Computed values

Q: What does HSE06 give for monoclinic Cu₅F₈ (No. 12)?
A: The theoretical band gap in one spin channel is 4.05 eV.

Q: What does HSE06 give for trigonal MnAgCaCl₆ (No. 163)?
A: The theoretical band gap in one spin channel is 4.88 eV.

Task: estimate the HSE06 result for triclinic Ir₂Mn₂Ca₃O₁₂ (No. 1).
Answer: theoretical band gap in one spin channel 3.04 eV

Task: estimate the HSE06 result for monoclinic Hg₂RbF₈ (No. 12).
Answer: theoretical band gap in one spin channel 3.27 eV

Q: What does HSE06 give for RbAg2ZnF8 (P-1)?
A: The theoretical band gap in one spin channel is 3.28 eV.

Task: estimate the HSE06 result for monoclinic ZnAg₄F₇ (No. 12).
Answer: theoretical band gap in one spin channel 2.82 eV

Task: estimate the HSE06 result for K4PdO4 (I4/m).
Answer: theoretical band gap in one spin channel 4.73 eV

Task: estimate the HSE06 result for orthorhombic Pu₂PdCsS₄ (No. 63).
Answer: theoretical band gap in one spin channel 2.25 eV

Task: estimate the HSE06 result for monoclinic PtCd₂K₃O₆ (No. 12).
Answer: theoretical band gap in one spin channel 3.93 eV

Task: estimate the HSE06 result for monoclinic MnBaSe₃ (No. 11).
Answer: theoretical band gap in one spin channel 2.28 eV

Task: estimate the HSE06 result for cubic InNi₄CuSe₈ (No. 216).
Answer: theoretical band gap in one spin channel 1.50 eV

Q: What does HSE06 give for tetragonal BaLi₂Rb₂F₇ (No. 139)?
A: The theoretical band gap in one spin channel is 9.52 eV.